Ca2Li2Se3 in R-3m, No. 166 (temperature: 300, bands: hse06, carriers: holes, doping: 19) was studied in strained cells' stresses (r2SCAN+rVV10), where its longitudinal modulus used as AMSET input equals 92 GPa.

Within r2SCAN+rVV10, MnIrB4 in Pmm2 is found to have a largest atomic magnetic moment of 1.41 Bohr magnetons, a magnetization of 0.00 T, a modulus of the electron spin polarization P(E_F) of 0.0 % and an energy gain of the FM state over the most stable alternative spin configuration of -55 meV per magnetic atom.

TiSiC2 in P3m1, No. 156 (+2% axial strain in the [0001] direction) was studied in DFT (PBEsol) (remark: doubtful), where its hole effective mass (harmonic mean over directions) equals 0.378 m_e.

A two-dimensional crystal of CdCl2 in R-3m, No. 166 (3-layer stack) was studied in r2SCAN+D3(BJ), where its cleavage energy equals 0.20 J/m².